Calculated properties

r2SCAN+rVV10 run on a-Si0.51Sr0.3Zr0.19O1.258N0.295 (remark: a learned potential made the glass) finished: amorphous limit of thermal conductivity (Cahill–Pohl) at 300 K = 0.96 W/m·K, Cahill-Pohl minimum thermal conductivity at high temperature = 1.1 W/m·K, longitudinal sound speed cL = 5.44 km s⁻¹, shear wave velocity = 3.03 km s⁻¹
r2SCAN run on batisite (Na2BaTi2Si4O14) in No. 46 (remark: has imaginary modes) finished: high-frequency dielectric constant = 3.09, index of refraction (n) = 1.76, birefringence Δn = 0.033, sub-bandgap reflectance = 0.076, clamped-ion polarisability = 28.8 Å³ per formula unit, highest LO frequency of the IR-active modes = 1235 cm-1 [measured: refractive index = 1.789 (batisite, at 589 nm, greatest principal value)]
r2SCAN+rVV10 run on trigonal Li2CeP2(0001) deposited on cubic InP(111)A, lattice match 2 finished: work of interfacial separation = 0.975 J/m2, minimum interfacial distance = 2.43 Å, dipole-induced potential shift at the interface = -1.43 eV
r2SCAN+rVV10 run on CaMn2Bi2 in No. 164, at a temperature of 300 K finished: median mean free path (MFP) of heat-conducting phonons = 33 nm, v_median of heat-carrying phonons = 1.4 km s⁻¹, median phonon lifetime (heat-carrying modes) = 23 ps
MS-PBEl run on lanthanum tantalate in No. 61 (remark: doubtful: it includes the strain energy of another functional's geometry) finished: heat of formation = -3.2 eV/atom
r2SCAN+U shifted to the HSE06 gap run on iron(III) metaphosphate in No. 19 finished: lowest photon energy with direct absorption coefficient α_dir ≥ 1 μm⁻¹ = 4.45 eV, theoretical optical absorption onset relative to Eg = 0.03 eV, lowest photon energy with direct absorption coefficient α_dir ≥ 10 μm⁻¹ = 4.55 eV, direct absorption coefficient at 589 nm = 0.00 per μm, ideal solar cell efficiency η (thickness L = 0.5 μm, direct absorption) = 0.0 %
r2SCAN run on La2Ni3AlSn4 in No. 115 finished: size of the Al NMR quadrupolar coupling CQ = 5.22 MHz, highest Al NQR frequency = 1.57 MHz
strained cells' stresses (r2SCAN+rVV10) run on AgBe2GaTe4 in No. 121 finished: longitudinal elastic stiffness given to AMSET = 91 GPa